Within r²SCAN+rVV10, C8H6O4 (P21/c) is found to have a calculated band gap of 2.79 eV.
Within r²SCAN+U, F6ScV (Fm-3m) is found to have a density of 2.83 g/cm^3 and a decomposition energy (negative if stable) of 6 meV atom⁻¹.
Within DFT-r2SCAN, Ir2NiSc3Sn3 (P-62m) is found to have a rigidity modulus of 71.5 GPa, a Young's modulus E of 183 GPa, a transverse contraction ratio of 0.28, a density of 9.52 g/cm^3, an incompressibility K of 132 GPa and a universal anisotropy index (5G_V/G_R + K_V/K_R − 6) of 0.45.
Within r²SCAN+rVV10, P41212 SiO2(100) on Fd-3m Ge(110) is found to have a shortest interfacial contact distance of 1.81 Å.
MoO6SbSr (P-31c) was studied in r²SCAN+U shifted to the HSE06 gap, where its refractive index in the long-wavelength limit equals 2.05, its electronic dielectric constant equals 4.20, its refractive index at 589 nm equals 2.20, its long-wavelength Δn equals 0.136, its birefringence (λ = 589 nm) equals 0.245 and its absorption threshold for vertical transitions at α = 1 μm⁻¹ equals 2.13 eV.
A thin film exposing the (110) face of Ni3Sr2 (~9 Å thick) was studied in vdW-DF2, where its work function φ equals 3.25 eV.
FeLaSb2 (P4/nmm) was studied in DFT-r2SCAN (remark: not the ground state; doubtful), where its V/N equals 24.3 Å3/atom.
La2O2Te (I4/mmm) (evaluated at temperature T = 300 K) was studied in DFT-r2SCAN, where its median mean free path of heat-carrying phonons equals 25 nm, its median phonon group velocity (heat-carrying modes) equals 2.3 km s⁻¹ and its thermal-conductivity-weighted median phonon lifetime equals 12 ps.
Ra2PoO (P4/nmm) was studied in r²SCAN+rVV10, where its ΔE_hull equals 0.0 meV atom⁻¹, its E_coh equals 4.40 eV/atom, its density equals 7.89 g/cm^3 and its E_form (SOC) equals -2.199 eV/atom.
Within DFT-r2SCAN, Al4AuCa2Pd3 (P-4m2) is found to have an elastic stiffness constant C11 of 126 GPa, an elastic stiffness constant C12 of 59.0 GPa, an elastic stiffness constant C13 of 89.1 GPa, an elastic stiffness constant C33 of 111 GPa, an elastic stiffness constant C44 of 26.8 GPa and an elastic stiffness constant C66 of 15.7 GPa.
ordered Cd0.5Zn0.5Se(015) (Pnma) (Zn termination above Se, from the bulk band edges) was studied in DFT-HSE06, where its surface electron affinity χ equals 4.12 eV.
HfMgSc (I4mm) was studied in PET-MAD-S 1.6 (machine-learned potential), where its ΔE_f equals 0.03 eV/atom.
Within DFT-r2SCAN, Sr5Ge2N6 (C2/c) is found to have a calculated band gap of 1.86 eV.
Holes in Ag2Bi2O2SeS (P4mm) was studied in r²SCAN + SOC (remark: The undoped crystal's own electrons and holes change the coefficient by 10 μV/K or more up to 10¹⁸ per cm³ at 600 K and up to 10¹⁹ at 900 K, and the second set's often at heavier doping and lower temperature too. Those values, of which some even have their sign reversed, hang on the gap, and on giving electrons and holes the same relaxation time. r2SCAN usually makes a gap too narrow. HSE06 gives these bands a gap of 0.92 eV), where its Seebeck coefficient S at T = 300 K and doping concentration 1e+18 cm⁻³ equals 537 uV/K, its Seebeck coefficient S at T = 300 K and doping concentration 1e+19 cm⁻³ equals 342 uV/K, its Seebeck coefficient S at T = 300 K and doping concentration 1e+20 cm⁻³ equals 173 uV/K and its Seebeck coefficient S at T = 300 K and doping concentration 1e+21 cm⁻³ equals 81 uV/K.
Pb3STe2 (P3m1) was studied in HSE12, where its calculated smallest valence-to-conduction band gap at the same k-point equals 1.303 eV.
Within HSE06+BSE, B2O6PtSr (R-3) ((0001) in-plane biaxial strain of -1.2%) is found to have a lowest bright exciton energy of 3.738 eV.